CrF7MgSr (P21/c)
functional: r²SCAN+U
unit-cell volume: 484.4 Å³
number of formula units Z: 4

D8m Si3W5
functional: r²SCAN
unit-cell volume: 457.0 Å³
number of formula units Z: 4
volume per atom: 14.28 Å³